Simulation summary

PBEsol gives Y3CuIn2Al3 [P-62m] a volume of the unit cell of 190.5 Å³, a number of atoms in the cell of 9 and a volume per atom of 21.17 Å³.
r2SCAN predicts that orthorhombic Mn2YAsN [No. 63] has a volume of the unit cell of 300.8 Å³, a number of atoms in the cell of 20 and a volume per atom of 15.04 Å³.
LDA predicts that orthorhombic Al2Ga2AsP2Sb [No. 35] has a volume of the unit cell of 358.9 Å³ and a number of formula units Z of 2.
PBEsol gives Ba3SrW2O6F8 [P1] a volume of the unit cell of 299.3 Å³, a number of formula units Z of 1 and a volume per atom of 14.97 Å³.
r2SCAN gives tetragonal Zr2Al2S2F7 [No. 139] a volume of the unit cell of 360.9 Å³ and a number of atoms in the cell of 26.
r2SCAN+rVV10 predicts that ilmenite-type silver antimonate has a volume of the unit cell (hexagonal axes) of 408.0 Å³ and a number of atoms in the cell of 30.
PBEsol gives cubic Si4GeSn3 [No. 215] a volume of the unit cell of 203.8 Å³ and a number of formula units Z of 1.
r2SCAN+U gives monoclinic CrLi2F6 [No. 14] a volume of the unit cell of 183.6 Å³ and a number of formula units Z of 2.